r2SCAN meta-GGA run on HfTi2Rh5 [Pbam] finished: states at Fermi level with spin-orbit coupling = 0.46 per eV per atom, cohesive energy with spin-orbit coupling = 6.02 eV/atom
r2SCAN meta-GGA run on Ta5VMo6 [Immm] finished: states at Fermi level with spin-orbit coupling = 0.60 per eV per atom
r2SCAN meta-GGA run on L12 LuPt3 [Pm-3m] finished: states at Fermi level with spin-orbit coupling = 0.72 per eV per atom, cohesive energy with spin-orbit coupling = 5.99 eV/atom
r2SCAN meta-GGA run on ScHfFeCo [P4mm] finished: states at Fermi level with spin-orbit coupling = 0.25 per eV per atom, cohesive energy with spin-orbit coupling = 5.02 eV/atom
r2SCAN meta-GGA run on Mn5Rh6Sn [Immm] finished: states at Fermi level with spin-orbit coupling = 0.43 per eV per atom
r2SCAN meta-GGA run on Sc4Ir7Si6 [Im-3m] finished: states at Fermi level with spin-orbit coupling = 0.40 per eV per atom, cohesive energy with spin-orbit coupling = 6.33 eV/atom
r2SCAN meta-GGA run on Rh4PdPt5 [P4/mmm] finished: states at Fermi level with spin-orbit coupling = 1.40 per eV per atom
r2SCAN meta-GGA run on V2FePt2 [C2/m] finished: states at Fermi level with spin-orbit coupling = 0.89 per eV per atom, cohesive energy with spin-orbit coupling = 5.25 eV/atom
r2SCAN meta-GGA run on PtAg6Au8 [R-3] finished: states at Fermi level with spin-orbit coupling = 0.29 per eV per atom
r2SCAN meta-GGA run on Sr2CuAu6Si [R-3m] finished: states at Fermi level with spin-orbit coupling = 0.37 per eV per atom
r2SCAN meta-GGA run on PtCuAl3 [P2_1/m] finished: states at Fermi level with spin-orbit coupling = 0.28 per eV per atom, cohesive energy with spin-orbit coupling = 4.54 eV/atom
r2SCAN meta-GGA run on ordered In3.5Ga1.5Sn [P2/m] finished: states at Fermi level with spin-orbit coupling = 0.42 per eV per atom
r2SCAN meta-GGA run on InTaSe2 [P-6m2] finished: states at Fermi level with spin-orbit coupling = 0.50 per eV per atom
r2SCAN meta-GGA run on ScHf2Pt9 [P4/mmm] finished: states at Fermi level with spin-orbit coupling = 0.33 per eV per atom, cohesive energy with spin-orbit coupling = 6.33 eV/atom
r2SCAN meta-GGA run on NdPdSb2 [P4/nmm] finished: states at Fermi level with spin-orbit coupling = 0.62 per eV per atom
r2SCAN meta-GGA run on V12Rh3Pt [Pmmm] finished: states at Fermi level with spin-orbit coupling = 0.72 per eV per atom, cohesive energy with spin-orbit coupling = 5.18 eV/atom
r2SCAN+U run on Sr3AcMn2O8 [Amm2] finished: states at Fermi level with spin-orbit coupling = 0.05 per eV per atom
r2SCAN meta-GGA run on Hf2Cu3Au [P4mm] finished: states at Fermi level with spin-orbit coupling = 0.33 per eV per atom
r2SCAN meta-GGA run on TbAu3Al7 [R-3c] finished: states at Fermi level with spin-orbit coupling = 0.18 per eV per atom
r2SCAN meta-GGA run on Y6Co2Te [Immm] finished: states at Fermi level with spin-orbit coupling = 0.56 per eV per atom
r2SCAN meta-GGA run on Sc2Zr2Ir3 [R-3m] finished: states at Fermi level with spin-orbit coupling = 0.36 per eV per atom, cohesive energy with spin-orbit coupling = 6.45 eV/atom
r2SCAN meta-GGA run on In7GaSn4 [C2/m] finished: states at Fermi level with spin-orbit coupling = 0.48 per eV per atom
r2SCAN meta-GGA run on ordered Hf0.5Ti0.5Al [P4/mmm] finished: states at Fermi level with spin-orbit coupling = 0.66 per eV per atom, cohesive energy with spin-orbit coupling = 4.88 eV/atom
r2SCAN meta-GGA run on LaAu2Ga2 [P4/nmm] finished: states at Fermi level with spin-orbit coupling = 0.52 per eV per atom